Simulation summary

| compound | space group | theory | remark | excess enthalpy over a mechanical mixture of Imm2 Ga4AlP4Sb and Imm2 Ga4AlN4Sb [meV/atom] |
|---|---|---|---|---|
| Ga4AlP2N2Sb | Imm2 | PET-MAD-S 1.6 (machine-learned potential) | doubtful: the cell and its end members may not have kept one structure | 87.36 |